First-principles data

crystal & symmetry & method & result \\
\hline
Th2SbON & Cmme & HSE & cell volume V 420.0 Å³; number of formula units Z 4 \\
BAs & P-6m2 & GFN1-xTB (tight binding) & cell volume 69.33 Å³; number of atoms in the cell 4 \\